Computed values

| Compound | Symmetry | Case | Functional | Remark | Result | experiment |
|---|---|---|---|---|---|---|
| InZr6Sb2 | P-62m | - | r²SCAN | - | reflectance (450 nm) 47 %; reflectance (550 nm) 46 %; reflectance (633 nm) 59 %; reflectance (650 nm) 61 % | - |
| Sn2Au6Ca | P4/mmm | - | r²SCAN | - | nearest neighbours (Au–Sn) 2.70 Å; nearest neighbours (Au–Au) 2.89 Å; nearest neighbours (Ca–Au) 3.58 Å | - |
| NiCoV2Si2 | R-3m | neutral Ni vacancy, 24-atom supercell | r²SCAN | - | mean outward shift of the defect site's first shell of neighbours -0.187 Å; largest shift of a host atom 0.351 Å | - |
| V3Ca5O12F | P-1 | - | HSE | - | calculated least direct gap 5.54 eV; calculated band gap with spin-orbit coupling 5.54 eV | - |
| rutile GeO2 | P42/mnm | N on O's site next to Si on Ge's site | HSE | - | metastable transition level above valence band (+3/+2) 1.41 eV; metastable transition level below conduction band (+3/+2) 2.33 eV; metastable transition level above valence band (+2/+1) 0.87 eV; metastable transition level below conduction band (+2/+1) 2.87 eV; metastable transition level above valence band (+1/0) 0.12 eV; metastable transition level below conduction band (+1/0) 3.62 eV | - |
| C10H8O4 | P-1 | - | r²SCAN+rVV10 | - | energy above hull 265 meV/atom; cohesive energy 5.19 eV/atom; density 1.49 g/cm³ | - |
| CuPd4La | P-6m2 | - | r²SCAN | - | states at the Fermi level per eV per atom of its element (La 5d) 0.23; states at the Fermi level per eV per atom of its element (La 4f) 0.048; states at the Fermi level per eV per atom of its element (Pd 4d) 0.42; states at the Fermi level per eV per atom of its element (Cu 3d) 0.083 | - |
| VMg5O6 | R-3m | - | HSE | - | calculated least direct gap 3.50 eV | - |
| InMg3Sr4 | P4/mmm | - | r²SCAN | - | absorption of a small sphere in water (400 to 700 nm) 34 μm²/μm³; absorption of a small sphere in water (700 to 1350 nm) 8.8 μm²/μm³ | - |
| Ti2CoSb | P21/m | on the lattice of Zr2CoSb | optPBE-vdW | - | density of states within about 0.2 eV of the Fermi level 0.958 states/eV per atom | - |
| Ca2Ba2P2O | I4/mmm | - | r²SCAN+rVV10 | - | energy above hull 0.0 meV/atom; cohesive energy 4.63 eV/atom; density 4.04 g/cm³ | - |
| GaAg2BS4 | I-4 | antisite S on the B sublattice | HSE | further charges may be stable | transition level above valence band (+1/0) 0.50 eV; transition level below conduction band (+1/0) 2.32 eV; transition level above valence band (0/-1) 1.03 eV; transition level below conduction band (0/-1) 1.79 eV; transition level above valence band (-1/-3) 2.06 eV; transition level below conduction band (-1/-3) 0.76 eV | - |
| KNi2TiO7As | R-3 | - | r²SCAN+U | - | magnetic moment 0.00 μB per atom | - |
| Pt12ZrSc3 | P4/mmm | - | r²SCAN | - | interband ε2 (3 eV) 31; interband ε2 (5 eV) 8.9 | - |
| NiSO4 | P21/m | - | r²SCAN+U+rVV10 | - | largest spin moment within a sphere 1.72 μB; mean spin splitting in the top 1 eV of filled states 0.048 eV; mean spin splitting in the bottom 1 eV of empty states 0.006 eV; best other order less best altermagnet 0.0 meV per magnetic atom | NiSO4 (orthorhombic, Cmcm): ordered moment = 2.1 μB (for Ni, 4.2 K) |
| α-Zn3BO7P | - | - | r²SCAN | - | elastic constant (C11) 192 GPa; elastic constant (C12) 60.1 GPa; elastic constant (C13) 87.9 GPa; elastic constant (C22) 169 GPa; elastic constant (C23) 57.8 GPa; elastic constant (C33) 166 GPa | - |
| Ir3Ta2Ti | Cmmm | - | r²SCAN | - | interband ε2 (3 eV) 28; interband ε2 (5 eV) 15 | - |
| SrK2Cl4 | Pbam | - | r²SCAN+rVV10 | - | field gradient Vzz (K) 1.10 ×10²¹ V/m²; field gradient's asymmetry (K) 0.55; quadrupole coupling size (K) 1.60 MHz; highest NQR line (K) 0.841 MHz; field gradient Vzz (Sr) 3.80 ×10²¹ V/m²; field gradient's asymmetry (Sr) 0.64 | - |
| ZnAu3La | Pnma | - | r²SCAN | - | volume 20.9 Å³ per atom | - |
| NpRbH2Br8 | P-1 | - | r²SCAN+rVV10 shifted to the HSE06 gap | - | refractive index at long wavelengths 1.90; electronic permittivity 3.61; refractive index at 589 nm 2.09; birefringence at long wavelengths 0.085; birefringence at 589 nm 0.162; onset of direct absorption at 1 per μm 2.32 eV | - |
| AgCa | Cmcm | compare: elements | LDA | - | calculated band gap in LDA 0.00 eV | - |
| LiMnNp2O8 | Cmmm | - | r²SCAN+U | - | quadrupole coupling size (Mn) 6.92 MHz; highest NQR line (Mn) 2.04 MHz | - |
| BiSn2Ba2 | Cmmm | - | r²SCAN+rVV10 | - | colour CIELAB (L*) 72; colour CIELAB (a*) 3; colour CIELAB (b*) -2; colour CIELAB (C*) 4 | - |
| triplite-type Co2(PO4)F | C2/c | - | r²SCAN+U | - | mean Bader charge (Co) 1.50 e; mean Bader charge (P) 3.89 e; mean Bader charge (O) -1.52 e; mean Bader charge (F) -0.79 e | - |